{"formula": "tetragonal Ca5In2Ge", "sg": "I4/mcm", "xc": "r²SCAN", "In 5s orbital occupancy per atom": 1.5, "In 5s-band center vs. E_F (occupied states) [eV]": -5.34, "In 5p orbital occupancy per atom": 3.2, "In 5p-band center vs. E_F (occupied states) [eV]": -1.31, "Ge 4s orbital occupancy per atom": 1.8, "Ge 4s-band center vs. E_F (occupied states) [eV]": -7.68}